Computed values

With r2SCAN with HSE06 band edges, we obtain for an In-on-Ag antisite defect (In_{Ag}) in Ag2 Ga1 In1 O4 in P-3m1, No. 164 (remark: further charges may be stable) a number of unpaired electrons in the +2 charge state of 0.00, a number of unpaired electrons in the +1 charge state of 1 and a number of unpaired electrons in the 0 charge state of 0.00.
With r2SCAN+rVV10 with HSE06 band edges, we obtain for a substitutional La impurity at the Sr site (La_{Sr}) in Al1 P3 Sr3 in Cmce, No. 64 (16g site at (0.18, 0.18, 0.87)) a number of unpaired electrons in the +1 charge state of 0.00 and a number of unpaired electrons in the 0 charge state of 1.
With r2SCAN+rVV10 with HSE06 band edges, we obtain for a vacancy on the I sublattice (V_{I}) in I3 Pt1 in C2/c, No. 15 (frac. coords [0.13, 0.43, 0.14], Wyckoff symbol 8f) a number of unpaired electrons in the +1 charge state of 0.00, a number of unpaired electrons in the 0 charge state of 1 and a number of unpaired electrons in the -1 charge state of 0.00.
Calculations on a substitutional Cr impurity at the Ga site (Cr_{Ga}) in perovskite YGaO3 in Pnma, No. 62 with r2SCAN with HSE06 band edges (remark: Its formation energy is below zero at every Fermi level, so either the crystal takes up this defect in bulk, or a competing phase that would limit it isn't listed) yield a number of unpaired electrons in the +3 charge state of 0.00, a number of unpaired electrons in the +2 charge state of 1, a number of unpaired electrons in the +1 charge state of 2, a number of unpaired electrons in the 0 charge state of 3 and a number of unpaired electrons in the -1 charge state of 4.